Computed values

According to r2SCAN+U, W₃MnRb₈O₁₆ (Pm) (remark: the crystal is unstable) has an energy required to liberate one O₂ molecule of 0.00 eV per molecule.